Simulation summary

| Compound | Theory | Remark | Result |
|---|---|---|---|
| Pbca HfO2(001) on Ia-3 In2O3(100) | r²SCAN+rVV10 with HSE06 band edges | - | valence-band edge of HfO$_2$ above that of In$_2$O$_3$ -0.943 eV; conduction-band edge of HfO$_2$ above that of In$_2$O$_3$ 2.46 eV |
| F-43m CdS(110) on P21/m ZrS3(001) | r²SCAN+rVV10 with HSE06 band edges | - | valence-band edge of CdS above that of ZrS$_3$ 0.19 eV; conduction-band edge of CdS above that of ZrS$_3$ 0.34 eV |
| R3m MoS2(0001) on F-43m SiC(110), fit 3 | r²SCAN+rVV10 with HSE06 band edges | - | valence-band edge of MoS$_2$ above that of SiC 1.10 eV; conduction-band edge of MoS$_2$ above that of SiC 0.290 eV |
| Ga$_4$GeO$_8$ (001)/InP (110) interface | r²SCAN+rVV10 with HSE06 band edges | - | valence-band edge of Ga$_4$GeO$_8$ above that of InP -2.61 eV; conduction-band edge of Ga$_4$GeO$_8$ above that of InP 0.26 eV |
| R3c BiFeO3(11-20) on F-43m AlSb(110) | r²SCAN+rVV10 with HSE06 band edges | - | valence-band edge of BiFeO$_3$ above that of AlSb -2.26 eV; conduction-band edge of BiFeO$_3$ above that of AlSb -0.43 eV |
| ZnGeP$_2$ (100)/GaP (100) interface, fit 2 | r²SCAN+rVV10 | not checked against measurements | valence-band edge of ZnGeP$_2$ above that of GaP 0.12 eV; conduction-band edge of ZnGeP$_2$ above that of GaP -0.26 eV |
| Aea2 Si2CN4(100) on I4/mmm Ca4Bi2O(001) | r²SCAN+rVV10 with HSE06 band edges | - | valence-band edge of Si$_2$CN$_4$ above that of Ca$_4$Bi$_2$O -2.85 eV; conduction-band edge of Si$_2$CN$_4$ above that of Ca$_4$Bi$_2$O 2.00 eV |
| InSb (110)/Ca$_3$SiO (001) interface | r²SCAN+rVV10 with HSE06 band edges | - | valence-band edge of InSb above that of Ca$_3$SiO -0.537 eV; conduction-band edge of InSb above that of Ca$_3$SiO -1.00 eV |
| Fm-3m Ar(100) on P4/mbm RbAlF4(001) | r²SCAN+rVV10 with HSE06 band edges | - | valence-band edge of Ar above that of RbAlF$_4$ -3.52 eV; conduction-band edge of Ar above that of RbAlF$_4$ -2.77 eV |
| PbSe (111)/TeO$_2$ (110) interface | r²SCAN+rVV10 with HSE06 band edges | - | valence-band edge of PbSe above that of TeO$_2$ 2.25 eV; conduction-band edge of PbSe above that of TeO$_2$ -1.57 eV |
| AlGa$_3$N$_4$ (010) [wurtzite (11-20)]/Ta$_3$N$_5$ (110) interface | r²SCAN+rVV10 with HSE06 band edges | - | valence-band edge of AlGa$_3$N$_4$ above that of Ta$_3$N$_5$ -0.0728 eV; conduction-band edge of AlGa$_3$N$_4$ above that of Ta$_3$N$_5$ 1.42 eV |
| BaI$_2$ (100)/Y$_3$TaO$_7$ (010) interface | r²SCAN+rVV10 with HSE06 band edges | - | valence-band edge of BaI$_2$ above that of Y$_3$TaO$_7$ 0.58 eV; conduction-band edge of BaI$_2$ above that of Y$_3$TaO$_7$ -0.59 eV |
| Fm-3m SrF2(110) on Pm-3m BaZrO3(110) | r²SCAN+rVV10 with HSE06 band edges | - | valence-band edge of SrF$_2$ above that of BaZrO$_3$ -4.79 eV; conduction-band edge of SrF$_2$ above that of BaZrO$_3$ -0.401 eV |
| BaZrO$_3$ (100)/SiSe$_2$ (010) interface | r²SCAN+rVV10 with HSE06 band edges | - | valence-band edge of BaZrO$_3$ above that of SiSe$_2$ 0.452 eV; conduction-band edge of BaZrO$_3$ above that of SiSe$_2$ 2.47 eV |
| Fm-3m CdF2(110) on F-43m CdSe(110) | r²SCAN+rVV10 with HSE06 band edges | - | valence-band edge of CdF$_2$ above that of CdSe -3.67 eV; conduction-band edge of CdF$_2$ above that of CdSe 0.161 eV |
| Ge$_2$As$_2$Te$_5$ (0001)/CsS (101) interface | r²SCAN+rVV10 with HSE06 band edges | - | valence-band edge of Ge$_2$As$_2$Te$_5$ above that of CsS -0.08 eV; conduction-band edge of Ge$_2$As$_2$Te$_5$ above that of CsS -2.34 eV |
| TlBiTe$_2$ (0001)/GaAs (111)B interface | r²SCAN+rVV10 with HSE06 band edges | - | valence-band edge of TlBiTe$_2$ above that of GaAs -0.466 eV; conduction-band edge of TlBiTe$_2$ above that of GaAs -1.58 eV |
| NaCl (110)/SiGe (110) interface | r²SCAN+rVV10 with HSE06 band edges | - | valence-band edge of NaCl above that of SiGe -4.58 eV; conduction-band edge of NaCl above that of SiGe 1.09 eV |
| CrN (100)/SrCN$_2$ (01$\bar{1}$2) interface | r²SCAN+rVV10 with HSE06 band edges | - | valence-band edge of CrN above that of SrCN$_2$ 1.39 eV; conduction-band edge of CrN above that of SrCN$_2$ -1.40 eV |
| P-4m2 InGaP2(001) [zincblende (100)] on I4mm Pb2ZrTiO6(110) [perovskite (100)] | r²SCAN+rVV10 with HSE06 band edges | - | valence-band edge of InGaP$_2$ above that of Pb$_2$ZrTiO$_6$ 1.34 eV |
| ZnAl$_2$O$_4$ (111)/hexagonal GaN (11$\bar{2}$0) interface | r²SCAN+rVV10 with HSE06 band edges | - | valence-band edge of ZnAl$_2$O$_4$ above that of GaN -0.704 eV; conduction-band edge of ZnAl$_2$O$_4$ above that of GaN 2.14 eV |
| SrTiO$_3$ (100)/Rb$_2$Se$_3$ (010) interface | r²SCAN+rVV10 with HSE06 band edges | - | valence-band edge of SrTiO$_3$ above that of Rb$_2$Se$_3$ -1.77 eV; conduction-band edge of SrTiO$_3$ above that of Rb$_2$Se$_3$ 0.0230 eV |
| ZnF$_2$ (110)/InGaSb$_2$ (100) [zincblende (110)] interface, fit 2 | r²SCAN+rVV10 with HSE06 band edges | - | valence-band edge of ZnF$_2$ above that of InGaSb$_2$ -5.33 eV; conduction-band edge of ZnF$_2$ above that of InGaSb$_2$ 0.715 eV |
| Pbam PbZrO3(100) on Fm-3m RbCl(110) | r²SCAN+rVV10 with HSE06 band edges | - | valence-band edge of PbZrO$_3$ above that of RbCl 1.38 eV; conduction-band edge of PbZrO$_3$ above that of RbCl -1.38 eV |
| P42/mmc PtS(100) on P63/mmc LaSeF(0001) | r²SCAN+rVV10 with HSE06 band edges | - | valence-band edge of PtS above that of LaSeF 0.80 eV; conduction-band edge of PtS above that of LaSeF -0.08 eV |
| Cmce P(010) on R-3m Bi2Se3(0001) | r²SCAN+rVV10 with HSE06 band edges | - | valence-band edge of P above that of Bi$_2$Se$_3$ 1.08 eV |
| Sb$_2$TeSe$_2$ (0001)/tetragonal ZrO$_2$ (101) interface | r²SCAN+rVV10 with HSE06 band edges | - | valence-band edge of Sb$_2$TeSe$_2$ above that of ZrO$_2$ 3.16 eV; conduction-band edge of Sb$_2$TeSe$_2$ above that of ZrO$_2$ -2.03 eV |
| Fm-3m RbI(100) on Fdd2 Sr3P4(110) | r²SCAN+rVV10 with HSE06 band edges | - | valence-band edge of RbI above that of Sr$_3$P$_4$ -3.07 eV; conduction-band edge of RbI above that of Sr$_3$P$_4$ 0.03 eV |
| Rb$_2$Te (111)/tetragonal HfO$_2$ (101) interface | r²SCAN+rVV10 with HSE06 band edges | - | valence-band edge of Rb$_2$Te above that of HfO$_2$ 2.32 eV; conduction-band edge of Rb$_2$Te above that of HfO$_2$ -1.46 eV |
| Ag$_2$SiS$_3$ (001)/TaON (11$\bar{1}$) interface | r²SCAN+rVV10 with HSE06 band edges | - | valence-band edge of Ag$_2$SiS$_3$ above that of TaON 1.19 eV; conduction-band edge of Ag$_2$SiS$_3$ above that of TaON 0.622 eV |
| InF$_3$ (10$\bar{1}$4)/CuGaS$_2$ (110) interface, fit 2 | r²SCAN+rVV10 with HSE06 band edges | - | valence-band edge of InF$_3$ above that of CuGaS$_2$ -4.47 eV; conduction-band edge of InF$_3$ above that of CuGaS$_2$ -0.220 eV |
| KI (110)/In$_2$O$_3$ (110) interface | r²SCAN+rVV10 with HSE06 band edges | - | valence-band edge of KI above that of In$_2$O$_3$ 0.57 eV; conduction-band edge of KI above that of In$_2$O$_3$ 2.68 eV |